Computed values

Mg1 Ru2 Sb1 [Fm-3m]
functional: PBEsol, harmonic
maximum lattice vibrational frequency at the PBEsol level: 319 cm^-1
PBEsol frequency of the most unstable phonon mode (negative, or 0 if no mode is unstable): 0 cm^-1
lowest zone-centre optic phonon wavenumber calculated with PBEsol (negative when imaginary): 166 cm^-1
constant-volume heat capacity at 298 K (PBEsol, harmonic approximation): 92.0 J/(mol K)
average Sb vibrational frequency (PBEsol): 163 cm^-1
PBEsol rms displacement of Sb along one axis at 298 K: 0.058 Å

Ac1 Sb1 [Fm-3m]
functional: PBEsol, harmonic
maximum lattice vibrational frequency at the PBEsol level: 125 cm^-1
PBEsol frequency of the most unstable phonon mode (negative, or 0 if no mode is unstable): 0 cm^-1
lowest zone-centre optic phonon wavenumber calculated with PBEsol (negative when imaginary): 103 cm^-1
constant-volume heat capacity at 298 K (PBEsol, harmonic approximation): 49.0 J/(mol K)
average Sb vibrational frequency (PBEsol): 101 cm^-1
PBEsol rms displacement of Sb along one axis at 298 K: 0.098 Å

tungsten digermanide (WGe2) [I4/mmm]
functional: PBEsol, harmonic
maximum lattice vibrational frequency at the PBEsol level: 270 cm^-1
PBEsol frequency of the most unstable phonon mode (negative, or 0 if no mode is unstable): 0 cm^-1
lowest zone-centre optic phonon wavenumber calculated with PBEsol (negative when imaginary): 169 cm^-1
constant-volume heat capacity at 298 K (PBEsol, harmonic approximation): 70.2 J/(mol K)
average Ge vibrational frequency (PBEsol): 193 cm^-1
PBEsol rms displacement of Ge along one axis at 298 K: 0.061 Å

Gd2 Np1 O6 [Immm]
functional: PBEsol, harmonic
maximum lattice vibrational frequency at the PBEsol level: 618 cm^-1
PBEsol frequency of the most unstable phonon mode (negative, or 0 if no mode is unstable): 0 cm^-1
lowest zone-centre optic phonon wavenumber calculated with PBEsol (negative when imaginary): 109 cm^-1
constant-volume heat capacity at 298 K (PBEsol, harmonic approximation): 182.7 J/(mol K)

elpasolite Cs2LiLuCl6
functional: PBEsol, harmonic
maximum lattice vibrational frequency at the PBEsol level: 288 cm^-1
PBEsol frequency of the most unstable phonon mode (negative, or 0 if no mode is unstable): 0 cm^-1
lowest zone-centre optic phonon wavenumber calculated with PBEsol (negative when imaginary): 49 cm^-1
constant-volume heat capacity at 298 K (PBEsol, harmonic approximation): 240 J/(mol K)
octahedral tilt mode frequency (PBEsol, negative if imaginary): 49 cm^-1

double perovskite strontium copper tungstate (Sr2CuWO6)
functional: PBEsol, harmonic
maximum lattice vibrational frequency at the PBEsol level: 818 cm^-1
PBEsol frequency of the most unstable phonon mode (negative, or 0 if no mode is unstable): 0 cm^-1
lowest zone-centre optic phonon wavenumber calculated with PBEsol (negative when imaginary): 80 cm^-1
constant-volume heat capacity at 298 K (PBEsol, harmonic approximation): 203 J/(mol K)